Simulation summary

Q: What does r2SCAN meta-GGA give for BeZn6S7 (space group R3m)?
A: The unit-cell volume (hexagonal axes, Z = 3) is 790.8 Å³ and the volume per atom is 18.83 Å³.

Q: What does MACE-MPA-0 (machine-learned potential) give for tetragonal CaPd₂PGe (space group I4mm)?
A: The unit-cell volume is 180.4 Å³ and the number of formula units Z is 2.

Task: estimate the AM05 result for δ3-MoN.
Answer: unit-cell volume 156.3 Å³ and number of atoms in the cell 16

Q: What does r2SCAN meta-GGA give for tetragonal LaZr₄N₅ (space group I4/m)?
A: The unit-cell volume (Z = 2) is 264.0 Å³.